Computed values

rev-vdW-DF2 run on Ge2Ga2Te5 (P-3m1, No. 164) finished: conventional cell volume = 244.4 Å³, number of formula units Z = 1
r2SCAN+rVV10 run on Cs2Li2NpTe4 (C2/m, No. 12) finished: conventional cell volume (Z = 2) = 634.9 Å³, volume per atom = 35.27 Å³
HISS run on RhAs (rhodium monoarsenide) (P6_3/mmc, No. 194) finished: conventional cell volume (4 atoms) = 62.65 Å³, volume per atom = 15.66 Å³
PBE run on rutile tin dioxide (P4_2/mnm, No. 136) finished: conventional cell volume = 76.97 Å³, number of atoms in the cell = 6, volume per atom = 12.83 Å³
r2SCAN+rVV10 run on ZnBe2Te3 (Imm2, No. 44) finished: conventional cell volume = 290.0 Å³, number of formula units Z = 2
PBEsol run on PtF3 (platinum trifluoride) (P321, No. 150) finished: conventional cell volume = 188.5 Å³, number of formula units Z = 3
PET-MAD-S 1.6 (machine-learned potential) run on Si5GeP8 (Cc, No. 9) finished: conventional cell volume = 1171 Å³, number of formula units Z = 4
MACE-MPA-0 (machine-learned potential) run on LaLu3O6 (Cm) finished: conventional cell volume (20 atoms) = 278.5 Å³
r2SCAN run on tetragonal aluminum sulfide finished: conventional cell volume = 1489 Å³, number of formula units Z = 16
PBE run on GdYBi2 (R-3m) finished: conventional cell volume (hexagonal axes, Z = 3) = 387.1 Å³
r2SCAN run on ScZrTi2N5 (Cm, No. 8) finished: conventional cell volume = 223.9 Å³, number of atoms in the cell = 18
r2SCAN run on Cu3AgBr4 (P-43m, No. 215) finished: conventional cell volume (Z = 1) = 195.0 Å³